Simulation summary

formula & case & functional & remark & result \\
\hline
monoclinic HfO$_2$ & indium substituting for hafnium paired with calcium substituting for hafnium & HSE06 hybrid DFT & the host may rearrange around Ca_Hf–In_Hf(-1) & metastable (-/2-) charge transition level above the VBM 2.12 eV; metastable (-/2-) charge transition level below the CBM 3.57 eV \\
monoclinic ZrO$_2$ & nitrogen substituting for oxygen paired with gallium substituting for zirconium & r2SCAN meta-GGA & Ga_Zr–N_O(+6) may not be converged & metastable (6+/5+) charge transition level above the VBM 0.24 eV \\
A-type La$_2$O$_3$ & nitrogen substituting for oxygen paired with nitrogen substituting for oxygen & r2SCAN meta-GGA & a level of N_O–N_O may be missing & metastable (6+/5+) charge transition level above the VBM 0.17 eV; metastable (2+/+) charge transition level above the VBM 2.23 eV; metastable (+/0) charge transition level above the VBM 2.54 eV; metastable (0/-) charge transition level above the VBM 2.38 eV; metastable (-/2-) charge transition level above the VBM 1.75 eV \\
alpha-Al$_2$O$_3$ & oxygen monovacancy paired with carbon substituting for aluminum & HSE06 hybrid DFT & C_Al–v_O(-1) can rearrange into a lower defect; C_Al–v_O can rearrange into a lower defect & metastable (0/-) charge transition level above the VBM 4.45 eV; metastable (0/-) charge transition level below the CBM 3.65 eV \\
zircon-type HfSiO$_4$ & nitrogen substituting for oxygen paired with fluorine substituting for oxygen & HSE06 hybrid DFT & F_O–N_O(+5) may not be converged; the host may rearrange around F_O–N_O(+5) & metastable (5+/4+) charge transition level above the VBM 0.75 eV; metastable (5+/4+) charge transition level below the CBM 6.49 eV \\